DFT results

- MnFeRhGe (F-43m, no. 216): HSE06 hybrid DFT (remark: doubtful: the run may have ended in a false, metastable or unconverged electronic or spin state; another spin order may be lower) total spin moment per formula unit 5.54 μB
- SrOsO5 (Pbcm, no. 57): r²SCAN+rVV10 magnetic moment 0.00 μB/formula unit
- BaCuScSe3 (Cmcm, no. 63): HSE06 hybrid DFT magnetic moment 0.00 μB/formula unit
- BiPd2AuO6 (Cmmm, no. 65): r²SCAN+rVV10 total spin moment 0.00 μB per formula unit
- Fe3CoB2 (Fmm2, no. 42): r2SCAN meta-GGA magnetic moment per formula unit 7.83 μB
- potassium molybdate (K2MoO4) (C2/m, no. 12): r²SCAN+rVV10 total magnetic moment 0.00 μB/formula unit
- Mg3ZrAu4 (Im-3m, no. 229): r2SCAN meta-GGA total magnetization 0.00 μB per formula unit
- Ca2ZnAl2N4 (C2/c, no. 15): r2SCAN meta-GGA net magnetic moment 0.00 μB per formula unit